First-principles data

[LDA] HfZrTi2Nb4Ge4 (space group Amm2, no. 38), pressure: 16 GPa: density of states within about 0.4 eV of the Fermi level = 0.504 states/eV per atom
[r²SCAN] MnPt7 (space group R-3m, no. 166) (remark: doubtful): density of states within about 0.4 eV of the Fermi level = 0.958 states/eV per atom